First-principles data

At the r²SCAN level, Na2Li2B2O5 [Cmcm] shows a strongest infrared line of 1189 cm-1, a strongest infrared line's intensity of 1923 km/mol, a total infrared intensity of 6344 km/mol and a highest polar longitudinal frequency of 1508 cm-1.
According to r2SCAN+U, CaVO3 [P-1] has an electrons per atom (filled shells, V 3d) of 2.9, a band centre from the valence band top (filled shells, V 3d) of -3.51 eV, an electrons per atom (filled shells, O 2p) of 5.1 and a band centre from the valence band top (filled shells, O 2p) of -3.64 eV.
According to r²SCAN, Ca2RhIr3Si4 [P-4m2] has a mean Bader charge (Ca) of 1.43 e, a mean Bader charge (Rh) of -0.91 e, a mean Bader charge (Ir) of -2.05 e and a mean Bader charge (Si) of 1.05 e.
According to r²SCAN, Ti3C2Sb [P6_3/mmc] has a colour CIELAB (L*) of 72, a colour CIELAB (a*) of 10, a colour CIELAB (b*) of 1 and a colour CIELAB (C*) of 10.
According to HSE, GeB4O7 [Pmn2_1] has an electronic permittivity of 3.44, a refractive index of 1.85, a birefringence of 0.042, a reflectance below the gap of 0.090 and an electronic polarisability of 10.6 Å³ per formula unit.
According to r2SCAN+rVV10, amorphous Al38Zr35Si27 oxide (remark: a learned potential made the glass; this method failed its lab check; its conductivities tend to be low) has a Allen-Feldman thermal conductivity (100 K) of 0.438 W/(m K), a Allen-Feldman thermal conductivity (150 K) of 0.630 W/(m K), a Allen-Feldman thermal conductivity (200 K) of 0.769 W/(m K), a Allen-Feldman thermal conductivity (250 K) of 0.871 W/(m K), a Allen-Feldman thermal conductivity (400 K) of 1.04 W/(m K) and a Allen-Feldman thermal conductivity (500 K) of 1.10 W/(m K).
At the r²SCAN level, AlSiP [P3m1] shows a static permittivity of 10.
At the Boltzmann equation in the hybrid HSE06, with Cu's mass set to 254 level, 3R-CuAlO2 (temperature: 300, grain: 20, mass of: Cu, mass: 254.0) shows a share of the lattice thermal conductivity that is tunnelling between modes at 300 K by the Boltzmann equation in HSE06, with one element's mass changed of 0.26 %, a share of the heat-carrying phonons' scattering that is by four-phonon collisions at 300 K by the Boltzmann equation in HSE06, with one element's mass changed of 10.0 %, a free path beyond which half of the heat is carried at 300 K by the Boltzmann equation in HSE06, with one element's mass changed of 117.8 nm, a lattice thermal conductivity along a at 300 K by the Boltzmann equation in HSE06, with one element's mass changed of 50.62 W/(m K), a lattice thermal conductivity along b at 300 K by the Boltzmann equation in HSE06, with one element's mass changed of 50.62 W/(m K) and a lattice thermal conductivity along c at 300 K by the Boltzmann equation in HSE06, with one element's mass changed of 69.93 W/(m K).
At the HSE level, a random alloy of MgSe1−xSx (x = 0.511) [F-43m] shows a calculated band gap of 3.9 eV.
According to HSE06 with spin–orbit coupling, ordered Mg0.25Hg0.75Se [P-43m] has a undoped Seebeck coefficient (600 K) of -426 μV/K and a undoped Seebeck coefficient (900 K) of -277 μV/K.
According to r²SCAN, La2PtAl6Ge4 [R-3m] has a states at Fermi level with spin-orbit coupling of 0.23 per eV per atom.
At the rVV10 level, the (1 1 0) surface plane of Si [C2/m] (10.8 Å thick hydrogen-passivated film) shows a surface electron affinity of 3.5 eV.